{"formula": "Fdd2 PtF4(110) contacted by I4/mmm MoSi2(001)", "xc": "r2SCAN+rVV10 with HSE06 band edges", "remark": "this method failed a lab check: a barrier's change between two metals on one substrate", "electron barrier [eV]": 2.02, "hole barrier [eV]": 1.28}
{"formula": "Pt7Cu contact on Ga2AsP(110)", "xc": "r2SCAN with HSE06 band edges", "remark": "this method failed its lab check", "electron barrier [eV]": 0.95, "hole barrier [eV]": 0.86}
{"formula": "F-43m ZnS(110) contacted by Pnma TiSi(001)", "xc": "r2SCAN+rVV10 with HSE06 band edges", "remark": "this method failed a lab check: a barrier's change between two metals on one substrate", "electron barrier [eV]": 1.33, "hole barrier [eV]": 2.08}
{"formula": "P4mm PbTiO3(210) contacted by P63/mcm Hf5Ge3(10-11)", "xc": "r2SCAN+rVV10 with HSE06 band edges", "remark": "this method failed a lab check: a barrier's change between two metals on one substrate", "electron barrier [eV]": 0.31, "hole barrier [eV]": 2.55}
{"formula": "Pnma LaScO3(001) contacted by Cmcm FeAl6(001)", "xc": "r2SCAN+rVV10 with HSE06 band edges", "remark": "this method failed a lab check: a barrier's change between two metals on one substrate", "electron barrier [eV]": 1.73, "hole barrier [eV]": 4.11}
{"formula": "Mo2N contact on GaP(100)", "xc": "r2SCAN with HSE06 band edges", "remark": "this method failed its lab check", "electron barrier [eV]": 1.28, "hole barrier [eV]": 0.95}
{"formula": "V3Ir contact on ZnO(10-10)", "xc": "r2SCAN with HSE06 band edges", "remark": "this method failed its lab check", "electron barrier [eV]": -0.11, "hole barrier [eV]": 2.61}
{"formula": "Cmc21 Si2N2O(110) contacted by P6/mmm TaB2(0001)", "xc": "r2SCAN+rVV10 with HSE06 band edges", "remark": "this method failed a lab check: a barrier's change between two metals on one substrate", "electron barrier [eV]": 3.17, "hole barrier [eV]": 3.48}
{"formula": "interfacial indium impurity on silicon lattice sites, Sc3Si5(11-20) on Si(001)", "case": "at a coverage of 1.12 × 10¹⁴ atoms cm⁻²", "xc": "r2SCAN", "remark": "an idealized interface; this method failed its lab check", "electron barrier [eV]": 0.20, "hole barrier [eV]": 0.57}
{"formula": "Pd2Ge contact on ZnO(000-1)", "xc": "r2SCAN with HSE06 band edges", "remark": "this method failed its lab check", "electron barrier [eV]": 0.42, "hole barrier [eV]": 2.08}
{"formula": "NbH2 on Ge(001)", "xc": "r2SCAN with HSE06 band edges", "remark": "this method failed its lab check", "electron barrier [eV]": 0.54, "hole barrier [eV]": 0.11}
{"formula": "Fm-3m Li2Se(111) contacted by P63/mcm Y5Si3(0001)", "xc": "r2SCAN+rVV10 with HSE06 band edges", "remark": "this method failed a lab check: a barrier's change between two metals on one substrate", "electron barrier [eV]": 0.751, "hole barrier [eV]": 2.93}
{"formula": "TiSi on BAs(001)", "xc": "r2SCAN with HSE06 band edges", "remark": "this method failed a lab check: a barrier's change between two contacts on one III–V crystal; this method failed a lab check: a barrier's change between two nitrides or other such compounds on Si or Ge", "electron barrier [eV]": 0.94, "hole barrier [eV]": 0.82}
{"formula": "F-43m BeSe(110) contacted by P6/mmm YSi2(10-10)", "xc": "r2SCAN+rVV10 with HSE06 band edges", "remark": "this method failed a lab check: a barrier's change between two metals on one substrate", "electron barrier [eV]": 1.77, "hole barrier [eV]": 1.57}
{"formula": "Ta2Si contact on Si(100), with Sn segregated at the interface", "xc": "r2SCAN with HSE06 band edges", "remark": "this method failed its lab check", "electron barrier [eV]": 0.35, "hole barrier [eV]": 0.77}
{"formula": "ML ZrS2/Ni(111)", "xc": "r2SCAN+rVV10 with HSE06 band edges", "remark": "this method failed a lab check: a barrier's change between two contacts, against spectra", "electron barrier [eV]": 0.45, "hole barrier [eV]": 1.536}
{"formula": "Rh(001) on BeO(10−10) (wurtzite structure)", "xc": "r2SCAN+rVV10 with HSE06 band edges", "electron barrier [eV]": 5.58}
{"formula": "P-3m1 Ac2O3(01-11) contacted by Fm-3m Al(110)", "xc": "r2SCAN+rVV10 with HSE06 band edges", "remark": "this method failed a lab check: a barrier's change between two metals on one substrate", "electron barrier [eV]": 1.48, "hole barrier [eV]": 3.41}
{"formula": "Pt(111) coating on corundum-type Ga2O3(0001)", "experiment": "Pt on Ga2O3 (β): Schottky barrier for electrons 1.15 eV (1e+16 carriers per cm³, n-type, ideality factor 1.0, I-V and C-V)", "xc": "r2SCAN+rVV10 with HSE06 band edges", "electron barrier [eV]": 2.70}
{"formula": "I4/mmm MoSi2(110) on Pnma Sb2S3(100)", "xc": "r2SCAN+rVV10 with HSE06 band edges", "remark": "this method failed a lab check: a barrier's change between two metals on one substrate", "electron barrier [eV]": 0.70, "hole barrier [eV]": 1.08}
{"formula": "Tb contact on InAlAs2(001)", "xc": "r2SCAN with HSE06 band edges", "remark": "this method failed a lab check: a barrier's change between two contacts on one III–V crystal; this method failed a lab check: a barrier's change between two nitrides or other such compounds on Si or Ge; 4f levels left out", "electron barrier [eV]": 0.0526, "hole barrier [eV]": 1.31}
{"formula": "AuCu3 contact on CdSe(0001)", "xc": "r2SCAN with HSE06 band edges", "remark": "this method failed its lab check", "electron barrier [eV]": 0.11, "hole barrier [eV]": 1.31}
{"formula": "Fm-3m CdF2(110) contacted by Fm-3m ScSb(100)", "xc": "r2SCAN+rVV10 with HSE06 band edges", "remark": "this method failed a lab check: a barrier's change between two metals on one substrate", "electron barrier [eV]": 0.277, "hole barrier [eV]": 4.95}
{"formula": "monolayer arsenene on Rh(110)", "xc": "r2SCAN+rVV10 with HSE06 band edges", "remark": "the sheet didn't stay whole; this method failed a lab check: a barrier's change between two contacts, against spectra", "electron barrier [eV]": 0.978, "hole barrier [eV]": 1.13}